Calculated properties

Crystal	Symmetry	Functional	Remark	Result
CaZnPb	No. 186	r2SCAN + SOC	The undoped crystal's own electrons and holes change the coefficient by 10 μV/K or more up to 10²⁰ per cm³ at 300 K, up to 10²⁰ at 600 K and up to 10²¹ at 900 K, and the second set's often at heavier doping and lower temperature too. Those values, of which some even have their sign reversed, hang on the overlap, and on giving electrons and holes the same relaxation time. r2SCAN can close a real gap. HSE06 gives these bands no gap	Seebeck coefficient S_a of the undoped material at 300 K -36 uV/K; Seebeck coefficient S_a of the undoped material at 600 K -64 uV/K; Seebeck coefficient S_a of the undoped material at 900 K -79 uV/K; undoped c-axis Seebeck coefficient at 300 K -1 uV/K; undoped c-axis Seebeck coefficient at 600 K -5 uV/K; undoped c-axis Seebeck coefficient at 900 K -6 uV/K
Hf2Pt2AlSb	No. 122	HSE06 + SOC	-	intrinsic Seebeck coefficient at 600 K -190 uV/K; intrinsic Seebeck coefficient at 900 K -192 uV/K
WC-type MoC	-	r2SCAN + SOC	The undoped crystal's own electrons and holes change the coefficient by 10 μV/K or more up to 10²¹ per cm³ at 300 K, up to 10²¹ at 600 K and up to 10²¹ at 900 K, and the second set's often at heavier doping and lower temperature too. Those values hang on the overlap, and on giving electrons and holes the same relaxation time. r2SCAN can close a real gap. HSE06 gives these bands no gap	Seebeck coefficient S_a of the undoped material at 300 K 6 uV/K; Seebeck coefficient S_a of the undoped material at 600 K 11 uV/K; Seebeck coefficient S_a of the undoped material at 900 K 16 uV/K; undoped c-axis Seebeck coefficient at 300 K 6 uV/K; undoped c-axis Seebeck coefficient at 600 K 12 uV/K; undoped c-axis Seebeck coefficient at 900 K 19 uV/K
Zn(NH3)2Se4	No. 4	r2SCAN + SOC	The undoped crystal's own electrons and holes change the coefficient by 10 μV/K or more up to 10¹⁸ per cm³ at 900 K, and the second set's often at heavier doping and lower temperature too. Those values hang on the gap, and on giving electrons and holes the same relaxation time. r2SCAN usually makes a gap too narrow. HSE06 gives these bands a gap of 1.80 eV	intrinsic thermopower along the most conductive direction at 600 K -1050 uV/K; intrinsic thermopower along the most conductive direction at 900 K -749 uV/K; undoped Seebeck coefficient along the second-best conducting direction at 600 K -310 uV/K; undoped Seebeck coefficient along the second-best conducting direction at 900 K -385 uV/K; Seebeck coefficient α without doping (third most conductive axis, T = 600 K) 757 uV/K; Seebeck coefficient α without doping (third most conductive axis, T = 900 K) 587 uV/K